formula; symmetry; method; mean Bader basin volume (W) [Å³]; mean Bader basin volume (Mo) [Å³]; mean Bader basin volume (Te) [Å³]; mean Bader basin volume (Se) [Å³]
ordered W₀.₇₅Mo₀.₂₅Te₁.₅Se₀.₅; P-6m2; r2SCAN+rVV10; 16.5; 14.8; 29.3; 26.0